Formula  Space group  System  Method  Result
Mg5CaSe6  C2/m, monoclinic  electrons  r²SCAN+SOC  (S²σ/τ)_max at T = 300 K subject to abs(S) ≥ 100 μV/K 6.6 ×10¹⁰ W/(m K² s)
MgSrBaP2  Cmc21, orthorhombic  holes  HSE06+SOC  peak relaxation-time-normalized power factor at 300 K 8.6 ×10¹⁰ W/(m K² s); peak relaxation-time-normalized power factor at 600 K 23 ×10¹⁰ W/(m K² s); peak relaxation-time-normalized power factor at 900 K 36 ×10¹⁰ W/(m K² s)